DFT results

r2SCAN meta-GGA gives Ga4Al2O9 (C2/m) a hole mass in the heaviest direction of 7.68 mₑ, a holes' distance to the next band at their edge of 0.46 eV, an electrons' least distance to the next band, among the states near their edge of 2.51 eV, a holes' least distance to the next band, among the states near their edge of 0.06 eV, a distance from the electrons' edge to the other spin's of 0.00 eV and a distance from the holes' edge to the other spin's of 0.00 eV.
r2SCAN meta-GGA gives RbCaF3 (rubidium calcium fluoride) (Pm-3m) a centre of the filled Rb p states of -7.09 eV and a height of the F p band's lower edge above the Rb p band's upper edge of 5.73 eV.